Simulation summary

| Crystal | Space group | Theory | Remark | Result |
|---|---|---|---|---|
| Sn$_3$CuBiSe$_5$ | P3m1 | HSE06 hybrid DFT | with spin-orbit coupling | decomposition energy (negative if stable) 47 meV atom⁻¹ |
| GaIn$_2$Te$_4$Br | C2 | r2SCAN+rVV10 | - | decomposition energy (negative if stable) 55 meV atom⁻¹ |
| AuSb2 | C2/c | r2SCAN meta-GGA | with spin-orbit coupling | decomposition energy (negative if stable) 38 meV atom⁻¹ |
| Bi5Ru2O12 | C2/m | r2SCAN meta-GGA | with spin-orbit coupling | decomposition energy (negative if stable) 34 meV atom⁻¹ |
| AuPtAgO$_2$ | P2/m | r2SCAN meta-GGA | - | decomposition energy (negative if stable) 40 meV atom⁻¹; D(E$_F$) 0.28 per eV per atom |